DFT results

Within r²SCAN, Rb₂AcYTeS₃ [#6] is found to have a direction-averaged optical dielectric constant of 4.574 and a mean long-wavelength refractive index of 2.139.

Within LDA, Sr₂PBr [#141] (remark: doubtful) is found to have a direction-averaged optical dielectric constant of 6.819 and a mean long-wavelength refractive index of 2.611.